an optimally tuned hybrid with spin-orbit coupling predicts that chalcopyrite BeSnAs2 has a calculated band gap E_g of 1.3 eV.

HSE06 hybrid DFT gives Na2Ru(NO)(NO2)4(OH)·2H2O (C2/m) a calculated band gap E_g of 3.5 eV.